Calculated properties

Ti2TaAl3 in P4/mmm, no. 123 by SevenNet-l3i5 (machine-learned potential) -> unit-cell volume 99.26 Å³, number of atoms in the cell 6, volume per atom 16.54 Å³
AgCu2Ga5 in Cm, no. 8 by PET-OMat-S (machine-learned potential) -> unit-cell volume 262.7 Å³, number of formula units Z 2
NaCl-type indium monotelluride by revPBE+D3 -> unit-cell volume (Z = 4) 233.0 Å³
Sr2PtH6 in Cmce, no. 64 by r2SCAN -> unit-cell volume (Z = 4) 434.9 Å³
VNb2TaC4 in Pmmm, no. 47 by PET-MAD-S 1.6 (machine-learned potential) -> unit-cell volume 85.91 Å³, number of atoms in the cell 8, volume per atom 10.74 Å³
Ca3MnN3 in Cmcm, no. 63 by r2SCAN -> unit-cell volume (28 atoms) 425.6 Å³
Ti4Cu3Ag3 in Amm2 by HISS (remark: not the ground state; doubtful) -> unit-cell volume 324.0 Å³, number of atoms in the cell 20
Hf3Al4C6 in R-3m, no. 166 by r2SCAN -> unit-cell volume (hexagonal axes, 39 atoms) 464.5 Å³
SrHgF4 in P4/mmm, no. 123 by PBEsol -> unit-cell volume 90.70 Å³, number of atoms in the cell 6
NaCr2RhO8 in C2/m, no. 12 by r2SCAN+U -> unit-cell volume 316.6 Å³, number of formula units Z 2, volume per atom 13.19 Å³
VAu3 in P4/mmm, no. 123 by r2SCAN+rVV10 (remark: not the ground state; doubtful) -> unit-cell volume 65.07 Å³, number of formula units Z 1
LaInHgS3 in Cmcm by PET-OMAD-S+D3(BJ) (machine-learned potential) -> unit-cell volume 606.5 Å³, number of atoms in the cell 24
Ti4CrMoPt2 in P4/mmm, no. 123 by HSE06 -> unit-cell volume (8 atoms) 119.9 Å³, volume per atom 14.99 Å³
Ga2AlPAs2 in P3m1, no. 156 by PBEsol -> unit-cell volume (Z = 1) 131.4 Å³, volume per atom 21.89 Å³
SnPd2Te4Se2 in P3m1, no. 156 by PBE+D3(BJ) -> unit-cell volume (Z = 1) 216.7 Å³
LiBH4 (lithium borohydride) in Cmc21, no. 36 by PBE -> unit-cell volume 210.0 Å³, number of atoms in the cell 24